First-principles data

Task: estimate the rev-vdW-DF2 result for Zn2MoO4(SeO3) (P2_1, #4).
Answer: unit-cell volume (22 atoms) 309.5 Å³

Q: What does r2SCAN give for Bi(N3)3 (P-1, #2)?
A: The unit cell volume is 283.0 Å³ and the number of atoms in the cell is 20.

Task: estimate the PET-OMat-S (machine-learned potential) result for Sc2IrCrO8 (Cmmm, #65).
Answer: volume of the conventional unit cell 277.9 Å³ and number of atoms in the cell 24

Q: What does r2SCAN give for Sc3In3ZrSe8 (R-3m, #166)?
A: The unit cell volume (hexagonal axes, 45 atoms) is 1203 Å³ and the volume per atom is 26.73 Å³.

Task: estimate the r²SCAN+rVV10 result for ThAsTe (P4/nmm, #129).
Answer: cell volume (Z = 2) 163.9 Å³

Task: estimate the r2SCAN result for K2SnGeCl6 (Pm).
Answer: unit-cell volume 300.5 Å³, number of atoms in the cell 10 and volume per atom 30.05 Å³

Task: estimate the PBEsol result for Zn2SSe (P-4m2, #115).
Answer: unit cell volume 83.14 Å³, number of formula units Z 1 and volume per atom 20.78 Å³

Q: What does r²SCAN+rVV10 give for Ag2BeSnS4 (I-42m)?
A: The volume of the unit cell (Z = 2) is 333.8 Å³.